DFT results

According to r²SCAN, orthorhombic CrMnP₂ [No. 31] has an energy above hull of 13 meV/atom, a cohesive energy of 3.92 eV/atom, a states at Fermi level of 0.25 per eV per atom, an unenhanced Sommerfeld coefficient of 2.36 mJ/(mol K²) and a density of 5.03 g/cm³.

According to r2SCAN+rVV10, trigonal BSTa [No. 164] has an energy above hull of 17 meV/atom, a cohesive energy of 6.95 eV/atom, a states at Fermi level of 0.16 per eV per atom, an unenhanced Sommerfeld coefficient of 1.11 mJ/(mol K²), a density of 8.83 g/cm³ and a formation energy with spin-orbit coupling of -1.033 eV/atom.

At the r2SCAN+rVV10 level, NaClO4·2H2O [P-1] shows an isochoric heat capacity (50 K) of 47 J/(mol K), an isochoric heat capacity (100 K) of 89 J/(mol K), an isochoric heat capacity (200 K) of 144 J/(mol K), an isochoric heat capacity (298 K) of 178 J/(mol K), an isochoric heat capacity (600 K) of 228 J/(mol K) and an isochoric heat capacity (1000 K) of 253 J/(mol K).

According to PBEsol+DMFT, tetragonal HfSiTi [No. 129] has an electronic heat capacity coefficient γ of 5.235 mJ/(mol K²).